Computed values

Sr2ScO3F (P4/nmm), conduction electrons
functional: HSE06 with spin–orbit coupling
maximum PF/τ at 300 K: 2.8 ×10¹⁰ W/(m K² s)
maximum PF/τ at 600 K: 7.6 ×10¹⁰ W/(m K² s)
maximum PF/τ at 900 K: 12 ×10¹⁰ W/(m K² s)